Calculated properties

magnesium scandium aluminum oxide MgScAlO4 (No. 160) | DFT (r2SCAN) | E above hull: 54 meV per atom | cohesive energy (E_coh): 6.33 eV atom⁻¹ | density: 3.54 g/cm^3
tantalum tungsten silicide Ta3WSi2 (No. 42) | TM | E_f: -0.57 eV atom⁻¹
cesium protactinium selenide CsPaSe2 (No. 11) | r²SCAN+rVV10 | PDOS(EF) of protactinium 6d orbitals per eV per atom of Pa: 0.31 | PDOS(EF) of protactinium 5f orbitals per eV per atom of Pa: 1.52 | PDOS(EF) of selenium 4p orbitals per eV per atom of Se: 0.028
Na2CaP2S6·8H2O (No. 15), missing O atom (VO), 8f (0.18, 0.17, 0.82), at equilibrium with the competing phases the host would decompose into | r²SCAN+rVV10 with HSE06 band edges (remark: further charges may be stable) | defect formation enthalpy with the Fermi energy at midgap: 0.43 eV
LiPuN2 (I41/amd) | DFT (r2SCAN) | average atomic basin volume of lithium from Bader analysis: 3.5 Å³ | average atomic basin volume of plutonium from Bader analysis: 16.0 Å³ | average atomic basin volume of nitrogen from Bader analysis: 16.1 Å³
potassium platinum carbide K2PtC2 (No. 164), temp. 600 K | DFT (r2SCAN) | median vg of heat-carrying phonons along the direction of lowest κ: 1.3 km/s | median τ of heat-carrying phonons along the direction of lowest κ: 6.6 ps
magnesium arsenide MgAs4 (No. 92), missing As atom (VAs), Wyckoff position 8b at (0.02, 0.9, 0.13) | DD-RSH-CAM (remark: further charges may be stable) | (1+/1-) CTL above the VBM: 0.96 eV | (1+/1-) CTL below the CBM: 0.51 eV
Mg3In2Al intermetallic (No. 65) | DFT (r2SCAN) | PDOS(EF) of indium 5s orbitals per eV per atom of In: 0.089 | PDOS(EF) of indium 5p orbitals per eV per atom of In: 0.43 | PDOS(EF) of aluminum 3p orbitals per eV per atom of Al: 0.41
GeRuTe (P21/c) | hybrid DFT (HSE06) | calculated direct band gap: 1.00 eV | calculated electronic band gap Eg with SOC included: 0.79 eV | calculated minimum direct band gap with spin-orbit coupling: 1.01 eV
Pbam Ti9Se2(010) on Fm-3m MgO(100) | r²SCAN+rVV10 | minimum interfacial distance: 1.99 angstrom | interfacial dipole shift: 1.78 eV
Ca2INiO6 (No. 14) | r²SCAN+U | occupation n_3d per Ni atom: 8.2 | centroid of the occupied Ni 3d PDOS (EF = 0): -3.98 eV | occupation n_5p per I atom: 1.8 | centroid of the occupied I 5p PDOS (EF = 0): -8.01 eV | occupation n_2p per O atom: 5.1 | centroid of the occupied O 2p PDOS (EF = 0): -4.06 eV
LaMgIn6 intermetallic (No. 123) | DFT (r2SCAN) | elastic stiffness C11: 58.0 GPa | elastic stiffness C12: 47.1 GPa | elastic stiffness C13: 40.2 GPa | elastic stiffness C33: 68.9 GPa | elastic stiffness C44: 18.1 GPa | elastic stiffness C66: 2.2 GPa
PSSb2Sc4 (No. 10) | DFT (r2SCAN) | E_f: -1.48 eV atom⁻¹
H2LaO2Y (No. 115), 2:2 superlattice | DFT (PBEsol) | mean electronic dielectric constant ε∞: 4.997 | directionally averaged long-wavelength refractive index: 2.235 | optical birefringence (extraordinary minus ordinary): 0.006
strontium platinum antimonide SrPtSb (No. 187), Sr 3d5/2 XPS peak | hybrid DFT (HSE06) | core-electron binding energy (CEBE) measured from the Fermi level: 131.95 eV
lithium barium aluminum germanide Li2BaAl2Ge2 (No. 166) | DFT (r2SCAN) | reflectivity at 450 nm: 49 % | reflectivity at 550 nm: 52 % | reflectivity at 633 nm: 52 % | reflectivity at 650 nm: 50 %
stannite Ag2CdSe4Sn | r²SCAN + spin-orbit coupling (remark: The undoped crystal's own electrons and holes change the coefficient by 10 μV/K or more up to 10¹⁸ per cm³ at 300 K, up to 10¹⁹ at 600 K and up to 10²⁰ at 900 K, and the second set's often at heavier doping and lower temperature too. Those values, of which some even have their sign reversed, hang on the gap, and on giving electrons and holes the same relaxation time. r2SCAN usually makes a gap too narrow. HSE06 gives these bands a gap of 0.65 eV) | Seebeck coefficient α at 300 K without doping: -195 uV/K | Seebeck coefficient α at 600 K without doping: -108 uV/K | Seebeck coefficient α at 900 K without doping: -81 uV/K
Cu2AuSn2 intermetallic (No. 156), at 3 GPa | revTPSS | near-Fermi-level density of states (DOS, window half-width ≈ 0.2 eV): 0.378 states/eV per atom
Y2CuInS4 (Cmcm) | DFT (r2SCAN) | E above hull: 50 meV per atom | cohesive energy (E_coh): 4.93 eV atom⁻¹ | density: 4.42 g/cm^3
rock-salt EuS (Fm-3m) | vdW-DF-cx | length of lattice vector a: 5.753 angstrom [measured: a = 5.968 Å (cubic, 298.15 K)]
BaO12SrTh2V4 (No. 6) | DFT (r2SCAN) | E_f: -3.21 eV atom⁻¹
AsGa4P2Sb (No. 156) | GFN1-xTB (tight binding) | cell volume per atom: 24.4 A^3/atom
As2BiSc3 (No. 194), same cell size and shape as Sc3P2Bi | hybrid DFT (HSE06) | calculated band gap Eg: 0.00 eV
Mg8PdAu2 (Immm) | DFT (r2SCAN) | bare conduction-electron plasma energy Ep: 6.03 eV | minimum Drude plasma frequency over polarization directions: 5.47 eV | lowest plasmon frequency: 11.14 eV | plasmonic quality factor −ε1/ε2 at 633 nm: 0.49 | solar absorptance αs (opaque): 26 % | visible light transmission (VLT) through a 10 nm film: 25 %